Computed values

[DFT-r2SCAN] NiAs-type nickel(II) sulfide: magnetic moment = 0.00 μB per formula unit